Simulation summary

Q: What does r2SCAN give for a dilute Pt solute in hcp Ru (P63/mmc) (remark: it replaces Ru)?
A: The solution energy E_sol (elemental solute reference) is 0.00 eV, the ΔH_sol at saturation is 0.07 eV, the solute relaxation volume is 1.6 Å³ per solute atom and the maximum binding energy between the solute and a neighbouring vacancy is 0.25 eV.

Task: estimate the r2SCAN result for dilute-limit Sb incorporation in L12 Mn3Ge (Pm-3m) (remark: it replaces Ge; with a chemical potential of -0.48 eV for the replaced atom).
Answer: solution energy E_sol (elemental solute reference) -0.02 eV

Task: estimate the r2SCAN result for a dilute Pd solute in NbAs (I41md) (remark: it replaces Nb; with a chemical potential of -1.35 eV for the replaced atom).
Answer: solution energy E_sol (elemental solute reference) 1.30 eV

Task: estimate the r2SCAN+rVV10 result for dilute-limit Mn incorporation in Sb4Te3 (R-3m) (remark: it replaces Sb; with a chemical potential of 0.0 eV for the replaced atom).
Answer: solution energy E_sol (elemental solute reference) -1.02 eV